1. zinc chromium oxide (Zn$_2$CrO$_4$) [C2/c]: DFT (r2SCAN) calculated band gap 1.25 eV